DFT results

Fr₂CuBrCl₃ (I4mm); r²SCAN+rVV10; spin polarisation of current: -100 %